Simulation summary

With r²SCAN+rVV10 shifted to the HSE06 gap, we obtain for trigonal Cl6NaPuTl (space group #163) a calculated E_onset − E_g of 0.15 eV, a lowest photon energy with direct absorption coefficient α_dir ≥ 10 μm⁻¹ of 4.46 eV, a direct absorption coefficient at 589 nm of 3.7 per μm and an ideal PCE at 0.5 μm absorber thickness (direct transitions only) of 19.9 %. Calculations on InGe2TaO8 (space group I-4m2) with r2SCAN meta-GGA yield an rms displacement of Ta along one axis at 0 K of 2.5 pm and an rms displacement of Ta along one axis at 300 K of 5.0 pm. With r²SCAN and r²SCAN+rVV10, we obtain for rhombohedral CsPt2Se3 (space group #166) a static ε_r of 10.2. With r2SCAN meta-GGA, we obtain for EuHCl (space group P4/nmm) (at 600 K) a phonon frequency below which 50% of the heat is carried of 57 1/cm and a phonon frequency below which 90% of the heat is carried of 112 1/cm. Calculations on tetragonal FeGaY (space group #129) with rSCAN yield a mean density of states in a window of roughly ±0.2 eV centred on E_F of 0.593 states/eV per atom. Calculations on orthorhombic Cr2InMo3V6 (space group #71) (under an applied pressure of 12 GPa) with CHGNet 0.3.0 (machine-learned potential) yield an average volume per atom of 13.5 A^3/atom. With r2SCAN meta-GGA, we obtain for the (051) surface of Sc7Ru2Te2 (space group Imm2) a surface energy γ of 0.92 J/m². Calculations on Ag2BaSnSe4 (010) with a gallium antimonide (111)A overlayer with r²SCAN+rVV10 yield a work of separation W_sep of 0.76 J/m², a closest atomic contact across the interface of 2.40 Å and an interface dipole of -0.50 eV. With r2SCAN meta-GGA, we obtain for DyAu2In (space group Fm-3m) an Au–In nearest-neighbor distance of 3.00 Å and a Dy–Au nearest-neighbor distance of 3.00 Å. With r²SCAN+rVV10, we obtain for BeCP2 (space group I-42d) a bulk modulus B of 141 GPa. Calculations on triclinic GeS3Tl2 (space group #2) with r²SCAN with spin–orbit coupling yield a Seebeck coefficient at zero doping and T = 900 K of -99 μV/K. Calculations on amorphous Sn53Zn22Si15In10 oxide with r²SCAN+rVV10 (remark: a learned potential made the glass) yield a density of 5.843 g/cm³, a Young's modulus of 108.608 GPa, an average coordination number of the cations of 5.265, a mean bond length of 2.011 Å and a formation energy per atom (E_form) of -1.913 eV atom⁻¹.